Calculated properties

Task: estimate the AM05 result for intermetallic Ir₂PtCuAl₂ (space group C2).
Answer: unit cell volume (12 atoms) 164.0 Å³

Task: estimate the DFT-r2SCAN result for the gallium aluminum boride GaAl₂B₃ (space group P3̄m1).
Answer: unit cell volume 128.3 Å³ and number of atoms in the cell 12

Q: What does DFT-PBE give for BiSi₂NbO₈ (space group I4̄m2)?
A: The unit cell volume (Z = 2) is 285.5 Å³ and the volume per atom is 11.89 Å³.

Task: estimate the HSE12s result for intermetallic BaSn₂ (space group P3̄m1).
Answer: unit cell volume (3 atoms) 107.3 Å³

Q: What does PBEsol+D3(BJ) give for SrMg₂CO (space group P3m1)?
A: The unit cell volume (5 atoms) is 74.56 Å³.

Task: estimate the DFT-PBEsol result for intermetallic Mg₂PtAl (space group P6₃/mmc).
Answer: unit-cell volume (Z = 2) 140.6 Å³

Q: What does vdW-DF3-opt2 give for NaVSi2O6 (space group C2/c)?
A: The unit cell volume is 427.6 Å³ and the number of formula units Z is 4.

Task: estimate the DFT-PBEsol result for the indium manganese oxide InMnO₃ (space group Pnma).
Answer: unit-cell volume 212.9 Å³ and number of formula units Z 4

Task: estimate the DFT-r2SCAN result for Ni5Be2H2 (space group I-4m2).
Answer: volume of the conventional unit cell 144.7 Å³ and number of formula units Z 2

Q: What does sX-LDA give for the barium strontium calcium sulfide Ba₂SrCaS₄ (space group P2/m)?
A: The conventional cell volume is 221.5 Å³ and the number of formula units Z is 1.

Task: estimate the DFT-r2SCAN result for AgInTeSe (space group I2₁2₁2₁).
Answer: unit cell volume (Z = 4) 495.5 Å³

Q: What does DFT-r2SCAN give for intermetallic NiBe₃ (space group Pm3̄m)?
A: The unit-cell volume (Z = 1) is 33.52 Å³.

Task: estimate the DFT-r2SCAN result for the chromium rhodium arsenide CrRh₃As₄ (space group Pm).
Answer: cell volume 125.0 Å³ and number of formula units Z 1

Task: estimate the PET-OMat-S (machine-learned potential) result for Pb₃SnSeTe₃ (space group P4/mmm).
Answer: volume of the conventional unit cell (Z = 1) 268.1 Å³

Q: What does rev-vdW-DF2 give for HCl (space group Cmc21)?
A: The volume of the conventional unit cell is 150.1 Å³ and the number of formula units Z is 4.

Q: What does rev-vdW-DF2 give for Ga₂AsBr (space group R3m)?
A: The unit-cell volume (hexagonal axes, Z = 3) is 339.2 Å³.

Task: estimate the DFT-r2SCAN result for Be₄Al₅B₁₁O₂₈ (space group P1).
Answer: conventional cell volume 397.4 Å³ and number of atoms in the cell 48

Q: What does DFT-PBEsol give for VTaCSi (space group R3m)?
A: The unit-cell volume (hexagonal axes) is 151.6 Å³, the number of atoms in the cell is 12 and the volume per atom is 12.63 Å³.

Task: estimate the DFT-r2SCAN result for intermetallic EuNiGa₆ (space group P4/mmm).
Answer: volume of the conventional unit cell 142.1 Å³ and number of formula units Z 1

Task: estimate the DFT-r2SCAN result for the manganese cobalt boride MnCo₂B (space group Pna2₁).
Answer: cell volume V (16 atoms) 157.8 Å³

Task: estimate the DFT-PBE result for KCuO (space group Cmcm).
Answer: unit cell volume (12 atoms) 268.4 Å³ and volume per atom 22.37 Å³

Q: What does DFT-PBEsol give for xenotime-type scandium(III) phosphate?
A: The conventional cell volume is 250.8 Å³ and the number of atoms in the cell is 24.

Q: What does DFT-r2SCAN give for Cd3BeTe4 (space group I-42m)?
A: The cell volume (Z = 2) is 505.0 Å³.

Q: What does DFT (LDA) give for the magnesium zinc fluoride MgZn₂F₆ (space group P3̄1m)?
A: The unit cell volume is 94.88 Å³ and the number of atoms in the cell is 9.